Calculations on Ti6ON2 (#162) with r2SCAN, harmonic yield a lowest zone-center optical phonon frequency from r2SCAN (imaginary modes shown as negative) of 186 cm⁻¹, a frequency of the top phonon branch at Γ at the r2SCAN level, ignoring LO-TO splitting of 593 cm⁻¹, a lowest cell-doubling phonon frequency (r2SCAN, negative if imaginary) of 130 cm⁻¹, a frequency of the most unstable phonon mode from r2SCAN (negative, or 0 if all modes are stable) of 0 cm⁻¹, a r²SCAN maximum phonon frequency ω_max of 595 cm⁻¹ and a r2SCAN phonon frequency averaged over all modes of 333 cm⁻¹.
With v2-sregTM, we obtain for Sn4NbTi (#140) an average DOS within approximately ±0.4 eV of the Fermi level of 0.656 states/eV per atom.
With r2SCAN with hybrid band edges, we obtain for Ge0.7Si0.3O2 deposited on 4H-SiC (remark: a learned potential made the glass; this method failed a lab check: barrier for electrons) a conduction band offset (insulator relative to the semiconductor) of 0.499 eV.
Calculations on KLi2SbCl6 (R-3) with r2SCAN+SOC yield a r2SCAN-calculated gap including spin-orbit effects of 3.50 eV.